We ran HISS on TiMnAgTe4 in Imma, orthorhombic and found that its maximum local spin moment is 4.317 Bohr magnetons.
We ran PBEsol on SnHf2 in Cmmm, orthorhombic and found that its average volume per atom is 21.0 Å³/atom.
When Mo3Zr2Ge4 in P21/c, monoclinic is calculated with r2SCAN, the Fermi-level density of states is 0.63 per eV per atom.
We ran r2SCAN+rVV10 on cubic BaZrO3(110)/cubic Ge(100), lattice match 3 and found that its closest atomic contact across the interface is 1.89 Å and its interfacial dipole shift is -1.52 eV.
When RbBrF6 in R-3m, rhombohedral is calculated with r2SCAN, the mean Rb Bader volume is 25.4 Å^3, the mean Br Bader volume is 9.1 Å^3 and the mean F Bader volume is 16.2 Å^3.
When YCr(BO3)2 in R-3 (at 600 K) is calculated with r2SCAN+U, the phonon frequency below which 50% of the heat is carried for a grain size of 100 nm is 104 cm⁻¹ and the phonon frequency below which 90% of the heat is carried for a grain size of 100 nm is 310 cm⁻¹.
When tetragonal perovskite HfSrO3 is calculated with r2SCAN (remark: no self-trapped carrier was found), the self-trapping energy EST for electrons is 0.00 eV.
When MnNi2Zn in Fm-3m is calculated with r2SCAN, the bulk elastic modulus is 163 GPa.
When Sn2TiSrO6 in P4mm, tetragonal is calculated with MACE-MPA-0 (machine-learned potential), the average volume per atom is 13.7 Å³/atom.
We ran r2SCAN on RhScCa3O6 in R-3c, rhombohedral and found that its ratio of bulk modulus to shear modulus is 1.99, its longitudinal sound velocity is 7.01 km/s, its S-wave velocity VS is 3.84 km/s, its Debye-averaged speed of sound is 4.29 km/s, its T_Debye is 556 K and its minimum lattice contribution to the thermal conductivity is 1.6 W/m-K.
When Zr2HfC3 in P3m1, trigonal (+1.6% (0001) biaxial strain) is calculated with PBEsol, the frequency of the lowest Γ-point optical mode (negative values denote imaginary frequencies) is 80.56 cm⁻¹.
When BaPt6Ga4 in P-6m2 is calculated with r2SCAN, the shortest Pt–Ga bond length is 2.55 Å and the shortest Ba–Ga bond length is 3.26 Å.
We ran r2SCAN on Ag6Au in R-3m, rhombohedral (at 7.5 gigapascals) and found that its length of lattice vector a is 4.535 Å, its lattice parameter c is 19.41 Å, its density ρ is 12.16 g/cm3, its average nearest-neighbour interatomic distance is 2.765 Å, its shortest bond length from Ag to its first coordination sphere is 2.764 Å and its longest center-to-vertex distance in the Ag coordination polyhedron is 2.788 Å.
We ran HSE06 on Ga4SiO8 in C2/m, monoclinic and found that its electron complexity factor (HSE06) is 1, its effective mass m* of electrons along the axis of smallest mass from the HSE06 hybrid functional is 0.30 m_0, its HSE06 electron effective mass along the heaviest direction is 0.38 m_0, its min[E_CB2(k) − E_CB1(k)] for k near the CBM (HSE06) is 2.46 eV, its assured electron complexity factor (HSE06) is 1 and its assured electron DOS mass mde calculated with the HSE06 hybrid functional is 0.33 m_0.
We ran r2SCAN on In4ZnSr in Cmcm, orthorhombic and found that its width of the energy range where the principal components of Re ε differ in sign is 0.00 eV and its mean imaginary part of the interband dielectric function from 800 to 2500 nm is 63.
We ran r2SCAN on stannite-type SnMnCu2S4 and found that its average on-site force constant of Cu is 58 N/m, its average on-site force constant of Mn is 105 N/m, its average on-site force constant of Sn is 204 N/m and its average on-site force constant of S is 139 N/m.